Simulation summary

orthorhombic CoAu₅ (Cmmm), non-spin-polarized
functional: GGA-PBEsol
remark: doubtful
energy relative to the ferromagnetically initialized state: 242.9 meV per Co atom